Simulation summary

| compound | space group | case | method | remark | result |
|---|---|---|---|---|---|
| CsBePO4 | Pnma | - | r2SCAN meta-GGA | has imaginary modes; without LO-TO splitting | ω_max(Γ) 1206 cm^-1 |
| Y5ON4 | Immm | - | r2SCAN meta-GGA | - | average volume per atom 14.5 Å³ per atom |
| orthorhombic Sr3P4 | No. 43 | electrons | HSE06 with spin–orbit coupling | - | Seebeck coefficient S at T = 600 K and doping concentration 1e+18 cm⁻³ -647 uV/K; Seebeck coefficient S at T = 600 K and doping concentration 1e+19 cm⁻³ -449 uV/K; Seebeck coefficient S at T = 600 K and doping concentration 1e+20 cm⁻³ -257 uV/K; Seebeck coefficient S at T = 600 K and doping concentration 1e+21 cm⁻³ -84 uV/K |
| TlGe3SbTe5 | Cm | - | r²SCAN+rVV10 | - | average volume per atom 29.7 Å³ per atom |
| rhombohedral NbW2Se4S2 | No. 160 | - | r²SCAN+rVV10 | - | DOS-weighted average of E − EF over occupied S 3p states -3.20 eV |
| monoclinic Sr4GeN4 | No. 15 | - | r2SCAN meta-GGA | - | mean longitudinal optical phonon energy 51 meV |
| cubic Rh2AgGe | No. 225 | - | SevenNet-l3i5 (machine-learned potential) | - | average volume per atom 15.0 Å³ per atom |
| YSnTe | P4/nmm | - | r²SCAN+rVV10 | - | bare intraband plasma frequency ħω_p 4.86 eV; smallest principal Drude plasma energy ħω_p 1.84 eV; energy of the lowest-lying plasmon 15.41 eV; absorptance averaged over the solar spectrum in the opaque limit 50 %; spectral width of the indefinite-permittivity range 0.30 eV |
| tetragonal Zr2TiO6 | No. 136 | at a temperature of 300 K | r2SCAN meta-GGA | - | lattice contribution to the thermal conductivity parallel to a 4.4 W m-1 K-1; lattice thermal conductivity along the b axis 4.4 W m-1 K-1; κL,c 5.0 W m-1 K-1 |
| orthorhombic Ti6Co5Pd | No. 71 | - | r²SCAN with spin–orbit coupling | - | palladium orbital moment m_orb for S ∥ c 0.005 μB |
| orthorhombic Cr2OTeBr2 | No. 59 | at p = 1 GPa | PBEsol+DMFT | - | maximum long-time d-shell magnetic moment in the paramagnetic phase 4.093 μB; largest equal-time local magnetic moment of any d shell 4.198 μB |
| CdAlSbS | R3m | Cd vacancy | r²SCAN+rVV10 with HSE06 band edges | further charges may be stable | number of unpaired electrons (q = -1) 1; number of unpaired electrons (q = -2) 0.00 |